Simulation summary

At the r²SCAN with HSE06 band edges level, the V<sub>Ga</sub> defect in Al<sub>2</sub>Ga<sub>3</sub>P<sub>3</sub>S<sub>3</sub> (Pmm2) (1a (0, 0, 0)) shows an emission width at 300 K (hole capture at charge 0) of 0.35 eV.

At the r²SCAN with HSE06 band edges level, the N<sub>S</sub> defect in SnCuTb<sub>3</sub>S<sub>7</sub> (P6<sub>3</sub>) (2b site (1/3, 2/3, 0.81)) (remark: further charges may be stable) shows an emission width at 300 K (electron capture at charge 0) of 0.37 eV.

At the r²SCAN with HSE06 band edges level, the Zr<sub>Lu</sub> defect in ScLu<sub>3</sub>O<sub>6</sub> (R-3) shows an emission width at 300 K (hole capture at charge 0) of 0.64 eV.

At the r²SCAN with HSE06 band edges level, the N<sub>P</sub> defect in α-iron tetraphosphide (P2<sub>1</sub>/c) (site multiplicity 4, Wyckoff letter e, coordinates 0.35 0.11 0.15) shows an emission width at 300 K (electron capture at charge +1) of 0.37 eV.

At the r²SCAN with HSE06 band edges level, the N<sub>Si</sub> defect in LiSi<sub>2</sub>N<sub>3</sub> (Cmc2<sub>1</sub>) shows an emission width at 300 K (hole capture at charge -2) of 0.75 eV.

At the r²SCAN+rVV10 with HSE06 band edges level, interstitial Mo in WMoS4 (Cmm2) shows an emission width at 300 K (hole capture at charge 0) of 0.19 eV.

According to r²SCAN with HSE06 band edges, the Al<sub>Ca</sub> defect in Al<sub>2</sub>Ca<sub>3</sub>P<sub>4</sub> (C2/c) (site multiplicity 4, Wyckoff letter e, coordinates 0 0.1 0.25) has an emission width at 300 K (hole capture at charge 0) of 0.33 eV.

At the r²SCAN with HSE06 band edges level, the Zn<sub>Li</sub> defect in β-trilithium phosphate (4b (0.25, 0.33, 0.5)) (remark: further charges may be stable) shows an emission width at 300 K (hole capture at charge -1) of 0.82 eV.

According to r²SCAN with HSE06 band edges, the Cl<sub>O</sub> defect in orthorhombic perovskite scandium aluminate (Wyckoff position 4c at (0.46, 0.25, 0.62)) (remark: further charges may be stable) has an emission width at 300 K (hole capture at charge 0) of 0.62 eV.

According to r²SCAN with HSE06 band edges, the Eu<sub>Li</sub> defect in lithium tetrafluoroaurate (C2/c) has an emission width at 300 K (electron capture at charge +2) of 0.42 eV.

At the r²SCAN with HSE06 band edges level, the V<sub>O</sub> defect in double perovskite ScCa<sub>2</sub>SbO<sub>6</sub> (site multiplicity 4, Wyckoff letter e, coordinates 0.36 0.21 0.05) (remark: further charges may be stable) shows an emission width at 300 K (electron capture at charge +1) of 0.72 eV.

According to r²SCAN with HSE06 band edges, C on O's site in ε-Bi2O3 (Pccn) (site 8e at 0.13 0.06 0.83) (remark: further charges may be stable) has an emission width at 300 K (hole capture at charge -2) of 0.47 eV.